{"formula": "Rh₂Ni", "sg": "P3̄m1, #164", "xc": "vdW-DF2", "total spin moment [μB/formula unit]": 0.42}
{"formula": "Ba2MnSe3", "sg": "Pnma", "xc": "r2SCAN+rVV10", "total spin moment [μB/formula unit]": 0.00}